First-principles data

AMSET (r2SCAN's bands fitted to HSE06's, with spin-orbit coupling) predicts that monoclinic K3Cd2SbO6 (C2/m) (temperature: 300, bands: hse06, carriers: electrons, doping: 19) has a μe (AMSET, 300 K) of 66 cm2/V·s, an electron mobility μe at room temperature along the second-highest-mobility axis (AMSET) of 72 cm2/V·s, a relative contribution of polar optical phonons to electron scattering in the pure crystal at room temperature of 98 %, a polar optical phonon scattering rate of electrons in the pure crystal at room temperature of 75.1 per ps, an electron mobility at n = 10¹⁹ cm⁻³ and 300 K (AMSET) of 80 cm2/V·s and an electron conductivity σn at room temperature (10¹⁹ electrons/cm³, AMSET) of 128 S/cm.